[r2SCAN with HSE06 band edges] MgGaF5 (space group C222_1), Ga self-interstitial (Ga_i), at the defect's most favorable μ limit (remark: further charges may be stable): defect formation energy ΔH_D,q (q = +1, E_F = E_V) = -2.44 eV
[DFT-r2SCAN] Rb2Cu2PuS4 (space group C2/m): absolute value of the nuclear quadrupole coupling constant of copper = 5.58 MHz, highest NQR transition frequency for Cu = 2.95 MHz
[DFT-r2SCAN] 6H-ZnS (remark: signs depend on the cell's orientation): piezoelectric coefficient e15 = -0.09 C m⁻², piezoelectric coefficient e31 = -0.10 C m⁻², piezoelectric coefficient e33 = 0.16 C m⁻²
[HSE06+BSE] Ca3CdF8 (space group Pm-3m): electron–hole binding energy of the lowest direct excitonic state = 1.316 eV, RI at 589 nm (incl. excitons) = 1.567
[DFT-r2SCAN] SrCa2IrO5 (space group Immm): conduction-band density-of-states effective mass = 6.8 m0, effective density of states in the conduction band at 300 K = 4.4e+20 per cm³, energy distance to the next-lowest conduction band with the same spin orientation = 0.05 eV, effective hole mass = 0.51 m0, hole density-of-states effective mass = 2.5 m0, N_V (300 K) = 1e+20 per cm³
[DFT-r2SCAN] Cs4Zn2PbGe (space group Amm2): V_zz(Zn) = -12.7 ×10²¹ V/m², electric field gradient asymmetry η at the zinc nucleus = 0.38, absolute value of the nuclear quadrupole coupling constant of zinc = 37.4 MHz, highest NQR transition frequency for Zn = 10.9 MHz, V_zz(Pb) = -6.82 ×10²¹ V/m², electric field gradient asymmetry η at the lead nucleus = 0.18
[DFT-r2SCAN] Cd5OSe4 (space group I-4m2): lowest q = 0 optical phonon frequency ν_opt (minus sign if imaginary) = 30.52 1/cm
[DFT-r2SCAN] TeSe2 (space group P2_1) (remark: signs depend on the cell's orientation): nonlinear optical coefficient d22 = -372 pm/V, nonlinear optical coefficient d16 = -117 pm/V, nonlinear optical coefficient d23 = 97.3 pm/V, nonlinear optical coefficient d14 = -60.1 pm/V